Simulation summary

Task: estimate the r2SCAN+U result for iron oxyfluoride in Pnma.
Answer: net magnetic moment per formula unit 0.00 μB